Computed values

Within r²SCAN, Y3NiAu (No. 12) is found to have a unit cell volume (20 atoms) of 485.8 Å³ and a volume per atom of 24.29 Å³.
Cu2HfO4 (No. 13) was studied in r²SCAN, where its conventional cell volume (14 atoms) equals 164.6 Å³.
Within r²SCAN, Mg4TeSe2S (Pmn21) is found to have a volume of the conventional unit cell (16 atoms) of 431.8 Å³ and a volume per atom of 26.99 Å³.
Within GGA-PBEsol, Pb5HgSe6 (No. 12) is found to have a volume of the conventional unit cell of 659.3 Å³ and a number of atoms in the cell of 24.
Within r²SCAN, NbPdZn2 (No. 123) is found to have a unit cell volume (4 atoms) of 59.69 Å³.
Within r²SCAN+rVV10, ordered SrGa1.5Al2.5 (No. 115) is found to have a unit cell volume (10 atoms) of 212.9 Å³ and a volume per atom of 21.29 Å³.
Ti4Ge2SnPb (No. 10) was studied in r²SCAN+SOC, where its volume of the conventional unit cell (8 atoms) equals 156.5 Å³.
Within SevenNet-0 (machine-learned potential), CsNaTa2O6 (No. 38) is found to have a volume of the conventional unit cell of 272.7 Å³, a number of formula units Z of 2 and a volume per atom of 13.63 Å³.
Li2PdIn (F-43m) was studied in GGA-PBEsol, where its unit cell volume equals 251.4 Å³, its number of formula units Z equals 4 and its volume per atom equals 15.71 Å³.
LaPtSb (No. 186) was studied in r²SCAN, where its volume of the unit cell (6 atoms) equals 152.8 Å³ and its volume per atom equals 25.47 Å³.
Mg3Sb (No. 221) was studied in LDA, where its cell volume V (4 atoms) equals 86.02 Å³ and its volume per atom equals 21.51 Å³.
holmium digallide (HoGa2) (No. 191) was studied in r²SCAN, where its unit cell volume (Z = 1) equals 61.11 Å³ and its volume per atom equals 20.37 Å³.
In3AlAs4 (No. 215) was studied in HSE, where its volume of the unit cell equals 215.4 Å³ and its number of formula units Z equals 1.
Within rigid-ion Morse (force field), ZrGe2SiO8 (No. 156) is found to have a volume of the unit cell (12 atoms) of 270.3 Å³.
Within LDA, ordered SrS0.5Te0.5 (No. 166) is found to have a cell volume (hexagonal axes) of 359.5 Å³ and a number of atoms in the cell of 12.
gray tin (tin) was studied in rev-vdW-DF2, where its volume of the unit cell (8 atoms) equals 299.3 Å³.
Hf3MoAs6 (No. 26) was studied in r²SCAN+rVV10, where its unit cell volume equals 1467 Å³, its number of formula units Z equals 8 and its volume per atom equals 18.34 Å³.
Within r²SCAN, Mg2TiZn6 (P6/mmm) is found to have a unit cell volume (9 atoms) of 142.5 Å³.
Within HSE06+D3, BaZn2As2 (No. 62) is found to have a unit cell volume (20 atoms) of 441.2 Å³.
Al2Cu (Pmmm) was studied in r²SCAN, where its conventional cell volume (Z = 2) equals 85.28 Å³.
CO2 (Pbcn) was studied in PET-MAD-S 1.6+D3(BJ) (machine-learned potential), where its cell volume (12 atoms) equals 174.1 Å³.
Within GGA-PBE, barium orthosilicate (Ba2SiO4) (No. 11) is found to have a volume of the conventional unit cell of 260.5 Å³, a number of formula units Z of 2 and a volume per atom of 18.61 Å³.
Within HSE12s, CaAgI5Br (No. 1) is found to have a cell volume V (Z = 1) of 316.7 Å³.
AlB2-type scandium diboride was studied in vdW-DF2, where its unit cell volume equals 30.99 Å³, its number of atoms in the cell equals 3 and its volume per atom equals 10.33 Å³.